Ti$_{5}$CrRh$_{4}$ [P4/mmm], (101) slab, 11.7-Å-thick slab by DFT-PBEsol → work function 3.9 eV
LuAuSi [P$\bar{6}$m2], (10$\bar{1}$2) slab, Au termination above Au and 2 Lu by DFT (r2SCAN) → work function 4.2 eV
NiAl5 [P-3m1], (11-20) surface, 8.4 Å film by mBEEF → work function 4.1 eV
Y$_{5}$AuCu$_{4}$ [P4/mmm], (101) slab, 10.2-Å-thick slab by DFT-PBEsol → work function 3.5 eV
LaNiCuAl [R3m], (10$\bar{1}$1) slab, half a plane of Al termination above Cu by DFT (r2SCAN) → work function 4.0 eV
BaScSi [P4/nmm], (101) slab, 8.0-Å-thick slab by hybrid DFT (HSE06) → work function 3.3 eV
Zr$_{2}$ZnN [Cmcm], (010) slab, Zn termination above Zr by DFT (r2SCAN) → work function 4.7 eV
Nb3Al2N [P4132], (100) surface, ending in Nb over Al by DFT (r2SCAN) → work function 3.8 eV
Sc$_{2}$AgGe$_{2}$ [P4/mbm], (100) slab by DFT (r2SCAN) → work function 4.0 eV
ordered InP$_{0.25}$As$_{0.5}$Sb$_{0.25}$ [I$\bar{4}$2m], (100) slab, 15.4-Å-thick slab by hybrid DFT (HSE06) (remark: doubtful) → work function 4.5 eV
AgCu2Zn3 [P4/mmm], (110) surface, 4.0 Å film by DFT (r2SCAN) → work function 4.3 eV
LaCuSbO [P4/nmm], (114) slab by r2SCAN+rVV10 → work function 3.7 eV
Ag$_{2}$SbS$_{3}$ [Imm2], (010) slab, 11.8-Å-thick slab by MGGAC (remark: doubtful) → work function 5.6 eV
pyrite-type PtBi$_{2}$, (100) slab by DFT (r2SCAN) → work function 4.3 eV
Ti$_{4}$Ta$_{4}$W$_{3}$ [C2/m], (110) slab, 8.9-Å-thick slab by GAM → work function 4.2 eV
Ba$_{3}$LaB$_{24}$ [P4/mmm], (100) slab, Ba$_{3}$La termination above 4 B by DFT (r2SCAN) → work function 1.8 eV
DyPd2Sn [Fm-3m], (100) surface, ending in DySn over 2 Pd by DFT (r2SCAN) → work function 3.4 eV
CoFeY2Ge2C [Cm], (100) face, top layer Y, then C, Y, Ge and Fe by DFT (r2SCAN) → work function 2.8 eV
CaRh$_{2}$Ge$_{2}$ [P4/nmm], (100) slab, 8.4-Å-thick slab by DFT (LDA) → work function 4.3 eV
SmAgSi [P$\bar{6}$2m], (0001) slab, Ag$_{3}$Si$_{2}$ termination above Sm$_{3}$Si by DFT (r2SCAN) → work function 4.8 eV
Sc$_{8}$Se [P$\bar{6}$2m], (11$\bar{2}$0) slab, half a plane of Sc termination above 2 Sc by DFT (r2SCAN) → work function 3.2 eV
PtSe [R$\bar{3}$m], (01$\bar{1}$11) slab, Se (out of PtSe) termination above PtSe, PtSe, Pt (out of PtSe) and PtSe by r2SCAN+rVV10 → work function 5.3 eV
ScAu2Si [Cmcm], (001) surface, 10.4 Å film by DFT (r2SCAN) → work function 4.8 eV
La$_{16}$Al$_{13}$ [P$\bar{6}$2m], (10$\bar{1}$1) slab, LaAl (out of La$_{3}$Al$_{2}$) termination above Al by DFT (r2SCAN) → work function 3.1 eV
HoMn$_{2}$ [P6$_{3}$/mmc], (0001) slab by DFT (r2SCAN) → work function 2.9 eV
TiGe [Pnma], (001) slab, Ti termination above Ge by DFT (r2SCAN) → work function 4.1 eV
HoRh2Ge2 [I4/mmm], (103) surface by DFT (r2SCAN) → work function 4.4 eV
Heusler CuAuZn$_{2}$, (111) slab, half a plane of Cu termination above Zn by DFT (r2SCAN) → work function 4.4 eV
Fe$_{3}$Al$_{2}$Ge [P6$_{3}$/mmc], (10$\bar{1}$1) slab by DFT (r2SCAN) → work function 4.2 eV
LuCr4Al8 [I4/mmm], (101) surface, ending in Al over Al and Cr2Al2 by DFT (r2SCAN) → work function 4.4 eV
Hf3B4 [Immm], (101) surface, ending in Hf over B and B by DFT (r2SCAN) → work function 3.8 eV
Nb4Fe5Ni2Si [C2/m], (112) surface by DFT (r2SCAN) → work function 4.2 eV